Calculated properties

| compound | symmetry | method | theoretical E_g [eV] |
|---|---|---|---|
| Ag2BaSiTe4 | I222 | DFT-HSE06 | 0.2 |